Simulation summary

DFT-r2SCAN predicts that Lu3RuC (P4/mmm) has a total spin moment of 0.00 μB per formula unit.

r2SCAN+rVV10 predicts that TlAuTe$_3$ (C2/c) has a magnetic moment of 0.00 μB/formula unit.

DFT-PBE gives FeRh$_4$Al$_3$ (Im$\bar{3}$m) a net moment of 0.00 μB/formula unit.

DFT-PBEsol gives Co$_2$Pt (P$\bar{3}$m1) a M$_{tot}$ per f.u. of 3.66 μ_B.

DFT-r2SCAN predicts that RhCo$_5$Ni$_4$ (P3m1) (remark: another spin order may be lower) has a net moment per formula unit of 12.83 μB.

WC predicts that Co$_4$Ti$_3$Al (Im$\bar{3}$m) (remark: another spin order may be lower) has a total magnetic moment of 2.50 μB per formula unit.

DFT-r2SCAN predicts that Hf3P2N2 (R-3m) has a total magnetic moment of 0.00 μB per formula unit.

DFT-HSE06 gives SrCaMg$_2$Co$_2$Ga$_4$ (P4/mmm) (remark: another spin order may be lower) a total magnetic moment of 2.26 μB per formula unit.